Simulation summary

erbium aluminate (Pnma) | a fit to the RPA's screening (on r2SCAN's bands) | inverse screening radius: 1.48 Å⁻¹
zinc beryllium telluride ZnBe₃Te₄ (P4̄3m) | a fit to the RPA's screening (on r2SCAN's bands) | inverse screening radius: 1.20 Å⁻¹
ZnIn₄P₄S (R3m) | a fit to the RPA's screening (on r2SCAN's bands) | inverse screening radius: 1.19 Å⁻¹